DFT results

According to rVV10, C18H10Br2N2 in P21/c has a conventional cell volume of 672.6 Å³ and a number of formula units Z of 2.
According to DFT-PBEsol, Ta2RuPt in I4/mmm has a cell volume of 125.4 Å³, a number of formula units Z of 2 and a volume per atom of 15.68 Å³.